Simulation summary

MS1 predicts that AgHF2 in P63/mmc has a unit cell volume of 116.4 Å³ and a number of atoms in the cell of 8. DFT (PBEsol) gives BaMg2P2O8 in P-3 a cell volume V of 197.9 Å³ and a number of atoms in the cell of 13. DFT (r2SCAN) gives Y2NiCuC in P4/mmm a unit cell volume of 88.25 Å³ and a number of atoms in the cell of 5. DFT (PBEsol) predicts that GaAl3P3As in Pm has a unit cell volume (8 atoms) of 167.8 Å³. DFT (PBE) predicts that PbSn4SeTe4 in I4mm has a cell volume of 654.8 Å³ and a number of atoms in the cell of 20. DFT (PBE) predicts that lanthanum yttriate in P3m1 has a cell volume (5 atoms) of 76.33 Å³. DFT (r2SCAN) gives NaMg2AlSe2S2 in Fmm2 a volume of the unit cell (Z = 4) of 782.1 Å³. DFT (r2SCAN) predicts that NaMnTe2 in P3121 has a unit cell volume of 673.7 Å³ and a number of atoms in the cell of 24.